Simulation summary

HSE run on RbSc3Ta2W2O16 in C2/c finished: volume of the conventional unit cell = 1215 Å³, number of atoms in the cell = 96
MACE-MPA-0 (machine-learned potential) run on BaEuCu2Ga4 intermetallic in Amm2 finished: cell volume V = 349.9 Å³, number of atoms in the cell = 16, volume per atom = 21.87 Å³
HSE06+D3(BJ) run on InGaS3 (indium gallium sulfide) in Cmc21 finished: cell volume (20 atoms) = 429.4 Å³
PET-OMAD-S (machine-learned potential) run on CaFCl in P63/mmc finished: volume of the unit cell (Z = 2) = 106.3 Å³
LDA run on MgLa3Y2 intermetallic in P4/mmm finished: cell volume V (Z = 1) = 189.3 Å³, volume per atom = 31.55 Å³
r²SCAN run on antifluorite potassium hexachloroplatinate in Fm-3m finished: cell volume V (Z = 4) = 941.0 Å³
r²SCAN run on Hf2CN in Pm finished: unit cell volume = 143.8 Å³, number of atoms in the cell = 12
GGA-PBE run on TiSnS4 (titanium tin sulfide) in Cmmm finished: unit cell volume = 265.0 Å³, number of atoms in the cell = 12, volume per atom = 22.09 Å³
HSE run on MgHg2SSe2 in Cmc21 finished: unit cell volume = 650.1 Å³, number of formula units Z = 4, volume per atom = 27.09 Å³
r²SCAN run on Mg14GaBi intermetallic in Amm2 finished: cell volume (Z = 2) = 724.2 Å³
r²SCAN run on Sc3Ir4Sn intermetallic in R-3m finished: conventional cell volume (hexagonal axes) = 399.6 Å³, number of formula units Z = 3
r²SCAN run on SrPtSn intermetallic in P213 finished: conventional cell volume = 341.8 Å³, number of formula units Z = 4
r²SCAN+rVV10 run on Sr3MgAs2F4 in R3m finished: cell volume V (hexagonal axes, Z = 3) = 593.7 Å³
r²SCAN+rVV10 run on PbHf2O6 (lead hafnium oxide) in P42/mnm finished: unit cell volume (Z = 2) = 233.5 Å³
r²SCAN run on KCl2 (potassium chloride) in C2/m finished: volume of the conventional unit cell = 384.0 Å³, number of atoms in the cell = 12, volume per atom = 32.00 Å³
r²SCAN run on Sc4Te5Se in C2/m finished: unit cell volume = 581.8 Å³, number of formula units Z = 2
GGA-PBEsol run on K2Au2SnS4 in P-1 finished: unit cell volume (18 atoms) = 479.0 Å³, volume per atom = 26.61 Å³
GGA-PBEsol run on Y4BiAsO4 in Cmmm finished: unit cell volume = 373.9 Å³, number of atoms in the cell = 20
r²SCAN run on Nb3AlB4 (niobium aluminum boride) in Pmmm finished: conventional cell volume = 87.92 Å³, number of atoms in the cell = 8
r²SCAN run on VRh3 intermetallic in P63/mmc finished: unit cell volume = 107.3 Å³, number of formula units Z = 2, volume per atom = 13.41 Å³
SevenNet-0+D3(BJ) (machine-learned potential) run on MgNb2O6 in P21212 finished: conventional cell volume (36 atoms) = 415.9 Å³
MACE-MPA-0+D3(BJ) (machine-learned potential) run on NaH2N in P42/ncm (remark: doubtful: it relaxed to a cell whose proportions differ from the given one's by over 8%) finished: unit-cell volume (Z = 4) = 169.2 Å³
r²SCAN run on Ca2Bi intermetallic in I4/mmm finished: unit cell volume = 397.1 Å³, number of atoms in the cell = 12
r²SCAN run on LuMoO4(OH) in P212121 finished: unit cell volume = 465.9 Å³, number of atoms in the cell = 32, volume per atom = 14.56 Å³
MACE-MPA-0 (machine-learned potential) run on Zn2PtO4 (zinc platinum oxide) in Cmmm finished: conventional cell volume = 167.0 Å³, number of formula units Z = 2
GGA-PBE run on AuB3O6 in C2 finished: unit cell volume = 248.9 Å³, number of formula units Z = 2, volume per atom = 12.45 Å³
HISS run on MoIr3 intermetallic in P63/mmc finished: unit cell volume = 111.7 Å³, number of formula units Z = 2
r²SCAN run on LiSrP (lithium strontium phosphide) in P63/mmc finished: conventional cell volume (Z = 2) = 133.3 Å³
PET-OMat-S (machine-learned potential) run on Cu4SnSb in P4/mmm finished: volume of the unit cell = 97.84 Å³, number of atoms in the cell = 6, volume per atom = 16.31 Å³
r²SCAN+rVV10 run on Sc5Te4Se4 in P-1 finished: unit cell volume (Z = 3) = 1060 Å³
rev-vdW-DF2 run on ScInTe3 (scandium indium telluride) in Cmc21 finished: unit cell volume = 655.8 Å³, number of formula units Z = 4, volume per atom = 32.79 Å³
AM05 run on HfZrIr2As2 in P-4m2 finished: cell volume (6 atoms) = 111.6 Å³